Simulation summary

We ran r2SCAN with HSE06 band edges on the C_O defect in Zr₂ON₂ (space group P1) (Wyckoff position 1a at (0.29, 0.3, 0.82), chemical potentials most favourable to the defect) (remark: further charges may be stable) and found that its formation energy with Fermi level at valence band top (charge +1) is 2.46 eV, its formation energy with Fermi level at valence band top (charge 0) is 4.23 eV and its formation energy with Fermi level at valence band top (charge -1) is 5.52 eV. When the Ni₃C(10-14) [R-3c]/AlAs(110) [F-43m] interface is calculated with r2SCAN+rVV10 (remark: this method failed a lab check: work of separation), the work of separation is 2.82 J/m². We ran DFT (PBEsol) on orthorhombic chromium monoboride and found that its energy of formation is -0.58 eV per atom. Experimentally, it has a formation enthalpy of -75.4 kJ/mol (orthorhombic). We ran DFT (PBEsol) on Sr₂MgZr₃N₆ (space group C2/m) and found that its energy of formation is -1.44 eV per atom. We ran DFT (r2SCAN) on AuO(OH) (space group P-1) and found that its energy above hull is 18 meV/atom, its cohesive energy is 3.32 eV/atom, its density is 8.17 g/cm³ and its formation energy with spin-orbit coupling is -0.485 eV/atom. We ran r2SCAN+U on CaMg₃₀NiO₃₂ (space group P4/mmm) and found that its field gradient Vzz (Ca) is 0.47 ×10²¹ V/m², its field gradient's asymmetry (Ca) is 0.00, its quadrupole coupling size (Ca) is 0.459 MHz, its highest NQR line (Ca) is 0.098 MHz, its field gradient Vzz (Ni) is -5.96 ×10²¹ V/m² and its field gradient's asymmetry (Ni) is 0.00. We ran DFT (r2SCAN) on Al and Mo on each other's sites in Al2Mo3O12 (space group Pbcn) (charge: 0) and found that its energy to exchange two nearby atoms is 4.66 eV. When Co₂ZnIn (space group Pmmm) is calculated with DFT (r2SCAN), the quadrupole coupling size (Zn) is 6.71 MHz, the highest NQR line (Zn) is 1.88 MHz, the field gradient Vzz (In) is 1.73 ×10²¹ V/m², the field gradient's asymmetry (In) is 0.67, the quadrupole coupling size (In) is 32.3 MHz and the highest NQR line (In) is 5.17 MHz. We ran r2SCAN + SOC on conduction electrons in ordered GeTe₀.₅Se₀.₅ (space group Pmc2₁) (remark: The undoped crystal's own electrons and holes change the coefficient by 10 μV/K or more up to 10¹⁹ per cm³ at 600 K and up to 10²⁰ at 900 K, and the second set's often at heavier doping and lower temperature too. Those values, of which some even have their sign reversed, hang on the gap, and on giving electrons and holes the same relaxation time. r2SCAN usually makes a gap too narrow. HSE06 gives these bands a gap of 0.36 eV) and found that its Seebeck coefficient at 300 K (doping 1e+18 per cm³) is -417 μV/K, its Seebeck coefficient at 300 K (doping 1e+19 per cm³) is -242 μV/K, its Seebeck coefficient at 300 K (doping 1e+20 per cm³) is -99 μV/K and its Seebeck coefficient at 300 K (doping 1e+21 per cm³) is -35 μV/K. We ran DFT (r2SCAN) on Sc on Al's site next to Sc on Al's site in wurtzite AlN (space group P63mc) and found that its transition level above valence band (0/-1) is 4.63 eV. When VNi₆Pt (space group P-6m2) is calculated with r2SCAN + SOC, the orbital moments (spins along c, V) is -0.012 μB, the orbital moments (spins along a, V) is 0.003 μB and the orbital moments (spins along a, Pt) is 0.060 μB. We ran r2SCAN+rVV10 on C₁₅H₁₆BrNO₅ (space group P-1) and found that its distance to the next valence band is 0.22 eV. We ran DFT (PBEsol) on the (001) surface plane of IrAl₃ (space group Cmcm) (12.7 Å thin film) and found that its density of states within about 0.2 eV of the Fermi level is 0.424 states/eV per atom. We ran r2SCAN+U on EuGe(PO4)2 (space group C2/m) and found that its mean spins with what they induce (Eu) is 7 μB. We ran DFT (r2SCAN) on Mn4GaSiC2 (space group P-6m2) and found that its elastic constant (C11) is 284 GPa, its elastic constant (C12) is 128 GPa, its elastic constant (C13) is 111 GPa, its elastic constant (C33) is 320 GPa and its elastic constant (C44) is 85.5 GPa. We ran r2SCAN+U on Tutton salt Cs₂Mn(SO₄)₂·6H₂O and found that its site moments (Mn) is 4.29 μB.